Calculated properties

Task: estimate the PBEsol result for the (001) surface of La5RuTe4 [I4/m] (12.8 Å film).
Answer: theoretical band gap 0.00 eV

Task: estimate the r2SCAN result for trigonal AcCrPuO₆ [P3̄1c].
Answer: formation energy -2.94 eV/atom

Q: What does r2SCAN+rVV10 give for Ca2CdSbP [Cmc21]?
A: The energy above the hull (EAH) is 16 meV/atom, the atomisation energy per atom is 3.43 eV/atom, the density is 4.42 g/cm3 and the ΔEf with SOC is -1.009 eV/atom.

Task: estimate the r2SCAN+D3(BJ) result for a sheet of monoclinic PtV₂S₆ [C2/m] (2-layer slab).
Answer: cleaving energy 0.52 J m⁻²

Q: What does r2SCAN+rVV10 give for WMo2Se2S4 [P3m1]?
A: The W-site Vzz is -18.4 ×10²¹ V/m² and the EFG asymmetry parameter η at the W site is 0.00.

Q: What does r2SCAN give for a (101) slab of tetragonal ordered Sr₀.₅Ca₀.₅TiPd₂Sb₂ [I4̄] (remark: may be polar)?
A: The γ_surf is 1.00 J m⁻².

Q: What does r2SCAN+U give for monoclinic LiFe(SeO₄)₂ [C2/m]?
A: The effective mass of electrons along the crystallographic a axis is 4.8 mₑ and the electron effective mass along b is 10 mₑ.

Task: estimate the r2SCAN result for tetragonal HfTi₂InB [P4/mmm].
Answer: net magnetic moment μ 0.00 Bohr magnetons per atom

Q: What does r2SCAN+rVV10 with HSE06 band edges give for a bromine-for-tellurium substitution (BrTe) in orthorhombic Cs₂Te₃ [Cmc2₁] (Wyckoff position 8b at (0.25, 0.33, 0.85))?
A: The zero-phonon line for hole capture in charge state 0 is 0.66 eV, the relaxation energy for hole capture in charge state 0 is 0.20 eV, the mean energy of the phonons coupled to hole capture by a centre of charge 0 is 9 meV, the lower bound on the HR factor for hole capture at charge 0 is 23.2, the classical barrier for nonradiative hole capture in charge state 0 is 0.26 eV and the photoluminescence peak energy for radiative recombination of a valence-band hole with the defect in charge state 0 is 0.46 eV.

Q: What does r2SCAN give for half-Heusler MnAuSb?
A: The Drude plasma energy ħΩ_p is 6.16 eV, the Fermi-surface rms average of vF is 9.63 ×10⁵ m/s, the interconnect figure of merit ρλ is 13.3 ×10⁻¹⁶ Ω m² and the transport spin polarization is 45 %.

Task: estimate the HSE06 result for trigonal TiCo₂As₂ [P3̄m1].
Answer: theoretical band gap 0.00 eV

Q: What does PBEsol give for cubic Ti₇Ir [Pm3̄]?
A: The N(E) within ~0.2 eV of EF is 1.780 states/eV per atom.